First-principles data

PET-OMat-S (machine-learned potential) predicts that LaY2In3 (P4/mmm) has a unit cell volume of 168.3 Å³, a number of formula units Z of 1 and a volume per atom of 28.04 Å³.
r2SCAN+rVV10 predicts that CsGd2CuSeS3 (Cmcm) has a unit cell volume of 805.1 Å³, a number of atoms in the cell of 32 and a volume per atom of 25.16 Å³.
r²SCAN predicts that TlCu2Te2 (I4/mmm) has a volume of the unit cell of 251.2 Å³ and a number of atoms in the cell of 10.
SevenNet-l3i5 (machine-learned potential) gives Fe2Zn3Ge (P63/mmc) a conventional cell volume of 167.8 Å³, a number of formula units Z of 2 and a volume per atom of 13.98 Å³.
SevenNet-0 (machine-learned potential) gives Mg5Pd (P4/mmm) a unit cell volume (6 atoms) of 122.7 Å³ and a volume per atom of 20.44 Å³.
HSE06 gives Rb2KCu3AsP (R3m) a volume of the unit cell (hexagonal axes, Z = 3) of 638.0 Å³.
PBE gives KCr4Sb12 (Im-3) a unit cell volume of 878.2 Å³ and a number of formula units Z of 2.
r²SCAN gives Li2AlF5 (Cmcm) a conventional cell volume of 343.4 Å³ and a number of atoms in the cell of 32.
SevenNet-l3i5 (machine-learned potential) gives CdZnSi2SbP3 (P1) a unit-cell volume of 180.6 Å³ and a number of atoms in the cell of 8.
r²SCAN gives LiAlSi2As4 (I-4) a unit cell volume (16 atoms) of 345.6 Å³.
r2SCAN+rVV10 predicts that HgGeSb2 (I-42d) has a unit cell volume of 495.8 Å³ and a number of formula units Z of 4.
r2SCAN+rVV10 predicts that YCoZn11 (C2/m) has a volume of the conventional unit cell of 378.8 Å³ and a number of atoms in the cell of 26.
r2SCAN+rVV10 predicts that KLaS2 (R-3m) has a conventional cell volume (hexagonal axes, 12 atoms) of 344.2 Å³.
r²SCAN gives filled skutterudite YbCo4P12 a unit-cell volume of 466.8 Å³ and a number of atoms in the cell of 34.
r²SCAN predicts that TiFeAs (P4/nmm) has a cell volume (Z = 2) of 85.92 Å³.
r²SCAN gives KLaZr2O6 (P4/mmm) a unit cell volume (10 atoms) of 141.2 Å³ and a volume per atom of 14.12 Å³.
r²SCAN predicts that RhSn (Pnma) has a volume of the unit cell of 150.5 Å³ and a number of formula units Z of 4.
PET-MAD-S 1.6 (machine-learned potential) gives GeBi2Te4 (I-4m2) a unit cell volume (14 atoms) of 471.7 Å³.
PBE predicts that monoclinic RuP4 has a unit-cell volume (10 atoms) of 156.2 Å³.
revTPSS predicts that TaRu2RhAl2 (P4mm) has a unit-cell volume of 84.79 Å³, a number of atoms in the cell of 6 and a volume per atom of 14.13 Å³.
r²SCAN predicts that Ga14AlWO24 (P1) has a volume of the unit cell (40 atoms) of 424.4 Å³.
r2SCAN+U predicts that Dy2NiReO6 (P21/c) has a conventional cell volume of 230.0 Å³, a number of formula units Z of 2 and a volume per atom of 11.50 Å³.
r2SCAN+U predicts that Ba2CuWO6 (Cmc21) has a conventional cell volume of 563.6 Å³ and a number of atoms in the cell of 40.
HSE06 predicts that Ba2VS2Se2 (I4/mmm) has a unit cell volume (Z = 2) of 366.1 Å³.
PET-OMAD-S (machine-learned potential) gives anatase TiO2 a cell volume of 135.5 Å³ and a number of atoms in the cell of 12.
r²SCAN gives CaIrZnAl (Cmc21) a volume of the unit cell (16 atoms) of 314.6 Å³.
HSE06 predicts that PbSi2O5 (Pnna) has a unit cell volume (Z = 4) of 464.6 Å³.
GFN1-xTB (tight binding) gives SnSi3CGe3 (Pm) a unit cell volume (8 atoms) of 161.7 Å³.
SevenNet-l3i5 (machine-learned potential) gives Mn6Bi3SeS2 (C2/m) a unit cell volume (24 atoms) of 440.2 Å³.
rVV10 predicts that C20H14N2O2 (P-1) has a volume of the unit cell (Z = 2) of 697.3 Å³.
HSE06 predicts that WV3N4 (P3m1) has a unit-cell volume (8 atoms) of 85.24 Å³.
r²SCAN predicts that Cu2ZnGeSe2S2 (Pmn21) has a unit cell volume (Z = 2) of 321.6 Å³.